[r²SCAN with hybrid band edges] Sc0.8Nb0.2O1.7/4H-SiC interface (remark: a learned potential made the glass; this method failed a lab check: barrier for electrons): electron barrier = 0.154 eV
[r2SCAN] Na3LiU2S6 in C2/m: mean Bader basin volume (Na) = 9.4 Å³, mean Bader basin volume (Li) = 4.2 Å³, mean Bader basin volume (U) = 19.4 Å³, mean Bader basin volume (S) = 33.2 Å³
[r²SCAN+rVV10] film of Ru(0001) on SnO2-terminated BaSnO3(001): spacing = 2.20 Å
[r²SCAN + SOC] Rb3FeF6 in Fm-3m: magnetic anisotropy constant = -0.034 MJ/m³, magnetic anisotropy energy = -0.040 meV per magnetic atom